With r2SCAN, we obtain for Sn6S5 [C2/m, No. 12] a conventional cell volume of 552.8 Å³ and a number of atoms in the cell of 22.
Calculations on Sc2SbSe [Pmmn, No. 59] with PET-MAD-S 1.6 (machine-learned potential) yield a conventional cell volume of 187.6 Å³ and a number of atoms in the cell of 8.